- Ca9O2F14 (P-3): r2SCAN dν/dP of the highest-wavenumber mode 6.6 cm-1/GPa, mode Grüneisen parameter γ of the highest optical phonon 1.01, lowest mode gamma of vibrations at 50 cm-1 or higher 0.2, bulk modulus B 81 GPa
- BaIn2 (Imma): r2SCAN dν/dP of the highest-wavenumber mode 5.8 cm-1/GPa, mode Grüneisen parameter γ of the highest optical phonon 1.40, lowest mode gamma of vibrations at 50 cm-1 or higher 0.9, bulk modulus B 34 GPa